Calculations on Fe3CoNi4 in C2/m with DFT (r2SCAN) (remark: another spin order may be lower) yield a net moment per formula unit of 12.86 μB.
Calculations on Sc3GeS2 in Immm with DFT (r2SCAN) yield a net moment per formula unit of 0.00 μB.
Calculations on CoAu5 in P4/mmm with DFT (PBEsol) (remark: other calculations of this phase find no net moment) yield a net moment per formula unit of 1.71 μB.
With DFT (PBE), we obtain for C15 LaAl2 a net moment per formula unit of 0.00 μB.
With DFT (r2SCAN), we obtain for Ca3Ni2GeSi3O15 in C2/c a net moment per formula unit of 0.00 μB.
Calculations on Mg3TaO5 in P1 with DFT (r2SCAN) yield a net moment per formula unit of 0.00 μB.
Calculations on K2GeWO6 in Fm-3m with DFT (r2SCAN) yield a net moment per formula unit of 0.00 μB.
Calculations on B3PO6 in C2 with DFT (PBE) yield a net moment per formula unit of 0.00 μB.
With r2SCAN+U, we obtain for MnFe3Nb8O24 in P1 a net moment per formula unit of 7.00 μB.
Calculations on LuZn3Sn in I4mm with DFT (PBE) yield a net moment per formula unit of 0.00 μB.
Calculations on TmOBr in P4/nmm with DFT (r2SCAN) (remark: 4f moments left out) yield a net moment per formula unit of 0.00 μB.
With hybrid DFT (HSE06), we obtain for MnCu2Ga in P4/mmm (remark: not the ground state) a net moment per formula unit of 4.00 μB.
With DFT (r2SCAN), we obtain for TlInF6 in P21/m a net moment per formula unit of 0.00 μB.
Calculations on Fe3Ni in R-3m with WC yield a net moment per formula unit of 8.42 μB.
Calculations on LiInW2O8 in C2/c with DFT (r2SCAN) yield a net moment per formula unit of 0.00 μB.
With DFT (r2SCAN), we obtain for Li3Ir in Pnma (remark: the magnetic order is undecided) a net moment per formula unit of 0.10 μB.
With DFT-LDA, we obtain for Ca2MnO3 in Immm (remark: other calculations of this phase find no net moment) a net moment per formula unit of 5.00 μB.
Calculations on Nb5Si4 in P41212 with DFT (r2SCAN) yield a net moment per formula unit of 0.00 μB.
With DFT (PBE), we obtain for ReOsB4 in P-6m2 a net moment per formula unit of 0.00 μB.
With DFT (r2SCAN), we obtain for Au2RuMoO6 in P-1 a net moment per formula unit of 0.00 μB.
Calculations on WMoO6 in P21/m with r2SCAN+D4 yield a net moment per formula unit of 0.00 μB.
With DFT (PBE), we obtain for EuS in Fm-3m a net moment per formula unit of 7.00 μB.
Calculations on MnPt2Ni4 in P-1 with DFT (r2SCAN) (remark: another spin order may be lower) yield a net moment per formula unit of 7.59 μB.
Calculations on LaSiP3 in P21/c with DFT (r2SCAN) yield a net moment per formula unit of 0.00 μB.